{"compound": "CaSn3", "space_group": "Pm-3m", "method": "DFT-r2SCAN", "intensity reflection coefficient at 450 nm [%]": 81, "intensity reflection coefficient at 550 nm [%]": 85, "intensity reflection coefficient at 633 nm [%]": 84, "intensity reflection coefficient at 650 nm [%]": 83}
{"compound": "RbMgRhCl6", "space_group": "P312", "method": "r2SCAN+rVV10", "Mg NQCC (absolute value) [MHz]": 1.43, "highest zero-field quadrupole resonance frequency of the Mg nuclei [MHz]": 0.428, "EFG tensor eigenvalue Vzz for Rh [×10²¹ V/m²]": 0.70, "EFG asymmetry (Rh)": 0.00, "EFG tensor eigenvalue Vzz for Cl [×10²¹ V/m²]": 17.4, "EFG asymmetry (Cl)": 0.50}
{"compound": "BiSnSbO6", "space_group": "P312", "system": "Sn(Sb)", "method": "DFT-HSE06", "charge-state transition level (−/0) referenced to the VBM [eV]": 0.02, "charge-state transition level (−/0) under the CBM [eV]": 3.43}
{"compound": "PdCr2Te4", "space_group": "I41/amd", "method": "PBEsol+DMFT", "long-time d-shell moment in the paramagnet (maximum over sites) [μB]": 3.184, "largest instantaneous d-electron local moment [μB]": 3.432}
{"compound": "FePd6Sb", "space_group": "P4/mmm", "system": "-1.5% biaxial strain in the (001) plane", "method": "DFT-r2SCAN", "total magnetic moment per atom [μ_B/atom]": 0.59}
{"compound": "Mg3(BO3)2", "space_group": "Pnnm", "system": "O vacancy, site 8h at 0.2 0.7 0.36", "method": "r2SCAN with HSE06 band edges", "zero-phonon line for electron capture in charge state +1 [eV]": 3.67, "dFC (electron capture, initial charge state +1) [eV]": 2.44, "mean energy of the phonons coupled to electron capture by a center of charge +1 [meV]": 60, "lower limit of the Huang-Rhys parameter for electron capture at q = +1": 40.8, "classical energy barrier to non-radiative electron capture by the defect in charge state +1 [eV]": 0.16, "photoluminescence peak energy for radiative recombination of a conduction-band electron with the defect in charge state +1 [eV]": 1.23}
{"compound": "UPd2Ge2(001) surface", "space_group": "I4/mmm", "system": "top layer U, then Ge", "method": "DFT-r2SCAN", "vacuum work function [eV]": 2.52}
{"compound": "CsCuF3(101) surface", "space_group": "P4/mbm", "system": "10.0 Å film", "method": "r2SCAN+D3(BJ)", "E_vac − E_VBM [eV]": 6.18}
{"compound": "Cs6MgBr8", "space_group": "Fm-3m", "method": "r2SCAN+rVV10", "volume [Å^3/atom]": 46.9}
{"compound": "Hf2TiAlC", "space_group": "P4/mmm", "method": "DFT-r2SCAN", "interband ε2 at 3 eV": 26, "interband ε2 at 5 eV": 8.2}
{"compound": "Nd4Ni3O8", "space_group": "I4/mmm", "method": "r2SCAN+U", "remark": "without LO-TO splitting", "ω_max(Γ) [cm-1]": 558}
{"compound": "CdBr2 on antimonene", "method": "r2SCAN+rVV10 with HSE06 band edges", "remark": "this method failed a lab check: barrier for holes", "VBO (antimonene − CdBr2) [eV]": 3.01}
{"compound": "Pnnm OsP2 (010) on I4/mmm SrO2 (001)", "method": "r2SCAN+rVV10", "work per unit area to separate the interface into two free surfaces [J m-2]": 1.03, "minimum interfacial distance [Å]": 1.51, "interface dipole barrier [eV]": 0.06}
{"compound": "Pd8Zn2As", "space_group": "Immm", "method": "DFT-r2SCAN", "unscreened intraband plasma energy [eV]": 4.30, "lowest bare plasma energy over all polarisations [eV]": 3.99, "plasmonic figure of merit −ε′/ε″ at 633 nm": 0.39, "total solar absorptance of an opaque surface [%]": 37, "VLT (10 nm film) [%]": 25, "spectral width of the indefinite-permittivity range [eV]": 0.00}
{"compound": "HgNiF6", "space_group": "R-3", "method": "r2SCAN+U", "conduction-band effective mass [m_0]": 3.30}
{"compound": "Mg2Hg2S3Se", "space_group": "R3m", "system": "-2% biaxial strain in the (11-20) plane", "method": "MACE-MPA-0 (machine-learned potential)", "remark": "without LO-TO splitting", "ω_max(Γ) [cm-1]": 342}
{"compound": "CuNiTeO6", "space_group": "P42nm", "method": "r2SCAN+U", "heat of formation [eV atom⁻¹]": -0.94}
{"compound": "Mg4ScAlO7", "space_group": "P63/mmc", "method": "DFT-PBEsol", "conduction-band effective mass [m_0]": 0.43}
{"compound": "CaLaPd4Sn2", "space_group": "P-6m2", "method": "DFT-r2SCAN", "spectral width of the indefinite-permittivity range [eV]": 0.00, "average interband dielectric loss factor ε″ over the 800–2500 nm band": 12}
{"compound": "TlBa7(BO3)6", "space_group": "R-3", "method": "DFT-r2SCAN", "N(EF) [per eV per atom]": 0.37}
{"compound": "Pd3Ir", "space_group": "P63/mmc", "system": "on the lattice of Pd3Co", "method": "DFT-r2SCAN", "DOS near EF (about ±0.2 eV) [states/eV per atom]": 1.665}
{"compound": "Ca3Pd2In3Ge", "space_group": "P-62m", "method": "DFT-r2SCAN", "elastic tensor component C11 [GPa]": 105, "elastic tensor component C12 [GPa]": 46.2, "elastic tensor component C13 [GPa]": 40.4, "elastic tensor component C33 [GPa]": 84.1, "elastic tensor component C44 [GPa]": 34.3}
{"compound": "Sr2Rh5Cu12", "space_group": "R-3m", "method": "DFT-r2SCAN", "free-carrier plasma frequency [eV]": 2.32, "Fermi-surface rms average of vF [×10⁵ m/s]": 2.57, "product of electrical resistivity ρ and carrier mean free path λ [×10⁻¹⁶ Ω m²]": 26.2, "plasma frequency along the direction where it is lowest [eV]": 2.13, "maximum plasma frequency [eV]": 2.66, "ρ0λ along the best axis [×10⁻¹⁶ Ω m²]": 20.0}
{"compound": "HfZr6Bi2", "space_group": "P-62m", "method": "DFT-r2SCAN", "Hf 5d PDOS at EF (states/eV/Hf atom)": 0.43, "Zr 4d PDOS at EF (states/eV/Zr atom)": 0.69, "Bi 6s PDOS at EF (states/eV/Bi atom)": 0.005, "Bi 6p PDOS at EF (states/eV/Bi atom)": 0.075}